monoclinic LaRhTiO$_{6}$ (space group C2); DFT-r2SCAN; unit cell volume: 465.1 Å³; number of formula units Z: 4; volume per atom: 12.92 Å³
monoclinic LiAlAs$_{2}$O$_{7}$ (space group C2); DFT-HSE06; unit cell volume (22 atoms): 238.0 Å³